DFT results

Cs$_3$F$_9$K$_2$Np (space group P$\bar{3}$m1, No. 164)
functional: r²SCAN+U
saturation magnetization: 0.10 T

NbNi7As2 (space group I4/mmm)
functional: r2SCAN meta-GGA
saturation magnetization: 0.092 T
spin polarization ratio at the Fermi level: 28 %

C$_{18}$H$_{16}$CuNa$_2$O$_{16}$ (space group P$\bar{1}$, No. 2)
functional: r²SCAN+rVV10
saturation magnetization: 0.024 T

La5NiFe4O15 (space group C2/m)
functional: r²SCAN+U
saturation magnetization: 0.039 T
spin polarization ratio at the Fermi level: 85 %